Computed values

We ran DFT (r2SCAN) on Sc3RuIn3Ge2 in P-62m and found that its mean Bader charge (Sc) is 1.53 e, its mean Bader charge (Ru) is -1.44 e, its mean Bader charge (In) is -0.01 e and its mean Bader charge (Ge) is -1.56 e.